Ca3Hf2ZrN6 [C2/m]; r2SCAN meta-GGA; electronic permittivity: 8.27; ionic permittivity: 58.1; refractive index: 2.88; birefringence: 0.279; reflectance below the gap: 0.234; electronic polarisability: 26.5 Å³ per formula unit
Al$_{3}$PSb$_{2}$ [P3m1]; OFR2; volume: 26.0 Å³/atom
La$_{2}$ScGe$_{2}$ [P4/mbm]; r2SCAN meta-GGA; plasma frequency: 2.11 eV; rms Fermi velocity: 3.01 ×10⁵ m/s; resistivity times mean free path: 35.3 ×10⁻¹⁶ Ω m²; lowest plasma frequency: 1.68 eV; highest plasma frequency: 2.30 eV; resistivity times mean free path along best axis: 30.4 ×10⁻¹⁶ Ω m²
Ca$_{4}$PSe$_{2}$Cl [I4/mmm]; HSE06 hybrid DFT; volume: 25.7 Å³/atom
AuCuIn [I4/mmm], (001)-oriented surface, 20.4 Å thick layer; GGA-PBEsol (remark: doubtful); density of states within about 0.2 eV of the Fermi level: 0.329 states/eV per atom
Mn2TaSe6 [C2/m]; r2SCAN+SOC; magnetic anisotropy constant: 0.16 MJ/m³; magnetic anisotropy energy: 0.099 meV per magnetic atom; magnetic anisotropy field: 1.0 T; magnetic hardness parameter: 1.11; bound on the energy product: 32 kJ/m³; spin magnetisation: 0.40 T
K$_{5}$CuO$_{2}$(O$_{2}$) [Cc], (010)-oriented surface; r2SCAN+U (remark: perhaps lowered by a distortion); surface energy: 0.48 J/m2
Sc$_{2}$Au$_{3}$Ga$_{5}$ [Cmc2$_{1}$]; r2SCAN meta-GGA; nearest neighbours (Au–Ga): 2.53 Å; nearest neighbours (Sc–Au): 2.81 Å; nearest neighbours (Sc–Ga): 2.90 Å
Fe$_{3}$Ni$_{4}$ [Immm]; r2SCAN meta-GGA; mean on site force constant (Fe): 156 N/m; mean on site force constant (Ni): 147 N/m
PbZnSiO4 [Pna21]; r2SCAN meta-GGA; electron mass (along c): 0.51 m_e; electron mass (along a): 0.65 m_e
CoNi/amorphous HfSiO$_{4}$ stack; r2SCAN meta-GGA (remark: a learned potential made the glass); work function of the parted electrode: 4.366 eV; unrelaxed work of separation: 1.048 J/m²
Cs$_{7}$Au$_{5}$O$_{2}$ [Immm], holes in the valence band; HSE06+SOC; highest power factor over relaxation time (300 K): 5.6 ×10¹⁰ W/(m K² s); highest power factor over relaxation time (600 K): 6.3 ×10¹⁰ W/(m K² s); highest power factor over relaxation time (900 K): 5.8 ×10¹⁰ W/(m K² s)
Lu3TlC [Pm-3m]; r2SCAN meta-GGA; states at the Fermi level: 0.054 per eV per atom
Sc$_{2}$Ti$_{3}$Si$_{4}$ [P2$_{1}$/c]; r2SCAN meta-GGA; energy of formation: -0.87 eV/atom
Sr2Au4ZnSi3 [P-4m2]; r2SCAN meta-GGA; interband ε2 (3 eV): 7.9; interband ε2 (5 eV): 6.2
LaAg3S3 [R-3]; r2SCAN meta-GGA; energy above hull: 37 meV/atom; cohesive energy: 4.02 eV/atom; density: 5.78 g/cm³
La$_{2}$Co$_{15}$Cu$_{2}$ [R-3m]; r2SCAN meta-GGA; electrons per atom (filled shells, La 5d): 2.6; band centre from the Fermi level (filled shells, La 5d): -2.82 eV; electrons per atom (filled shells, La 4f): 0.2; band centre from the Fermi level (filled shells, La 4f): -1.94 eV; electrons per atom (filled shells, Co 3d): 7.7; band centre from the Fermi level (filled shells, Co 3d): -2.78 eV
Ca5Zn6 [Cmmm]; r2SCAN meta-GGA; absorption of a small sphere in water (400 to 700 nm): 40 μm²/μm³; absorption of a small sphere in water (700 to 1350 nm): 4.1 μm²/μm³
MgCu$_{2}$Zn$_{2}$ [R-3m]; r2SCAN meta-GGA; absorption of a small sphere in water (400 to 700 nm): 15 μm²/μm³; absorption of a small sphere in water (700 to 1350 nm): 4.1 μm²/μm³
spinel Y$_{2}$MgS$_{4}$, Ho replacing Y; r2SCAN with HSE06 band edges (remark: 4f levels left out); transition level above valence band (+1/0): 0.03 eV; transition level below conduction band (+1/0): 2.75 eV
Ba$_{4}$Pb$_{3}$Ti$_{4}$Nb$_{4}$O$_{24}$ [P-42m], (100)-oriented surface; r2SCAN meta-GGA (remark: perhaps lowered by a distortion); surface energy: 0.86 J/m2
2D heterostructure MgCl$_{2}$/Cu$_{2}$WS$_{4}$; r2SCAN+rVV10 with HSE06 band edges; electron barrier from the lower sheet into the upper: 2.13 eV
Rb$_{3}$LaF$_{6}$ [C2/m]; r2SCAN meta-GGA; field gradient Vzz (La): -4.88 ×10²¹ V/m²; field gradient's asymmetry (La): 0.68; quadrupole coupling size (La): 24.3 MHz; highest NQR line (La): 4.95 MHz
ThCo$_{2}$Sn$_{2}$ [P4/nmm], (001)-oriented surface, Co-terminated, with 2 Sn beneath and, on the other side, Th-terminated, with Sn beneath; r2SCAN meta-GGA; mean surface energy: 1.32 J/m²; mean tensile surface stress averaged over directions: -1.0 N/m
Mg2TiO4 [P4122]; HSEsol; theoretical smallest direct gap: 5.221 eV
Sn$_{2}$AsSe [R-3m]; r2SCAN+rVV10; field gradient Vzz (Se): 0.84 ×10²¹ V/m²; field gradient's asymmetry (Se): 0.00
RbNa$_{2}$PSe$_{4}$ [P-42$_{1}$c]; r2SCAN+rVV10; electron mass (in the ab plane): 0.74 m_e; electron mass (along c): 0.53 m_e
ordered Sn$_{0.25}$Ge$_{0.25}$Si$_{0.5}$O$_{2}$ [Cmmm]; r2SCAN meta-GGA; volume: 9.2 Å³/atom
Li4MgHg3 [Immm]; Eliashberg theory (on r2SCAN's linear response, with PBEsol's spin-orbit correction); product of λ and the phonons' mean square energy in r2SCAN, with any correction for spin-orbit coupling: 152 meV²; logarithmic mean energy of the phonons that couple in r2SCAN, with any correction for spin-orbit coupling: 8.0 meV
PbGa$_{2}$GeS$_{6}$ [Fdd2]; r2SCAN+rVV10; net moment: 0.00 μB/atom
SrCaNH [R3m]; HSE06 hybrid DFT; theoretical band gap: 2.88 eV
FeRuRhSn [F-43m]; r2SCAN meta-GGA; states at Fermi level with spin-orbit coupling: 0.50 per eV per atom